First-principles data

formula	space group	functional	remark	formation energy [eV per atom]
ScBiSe3	P2_1/m	SCAN+rVV10	doubtful: it includes the strain energy of another functional's geometry	-1.1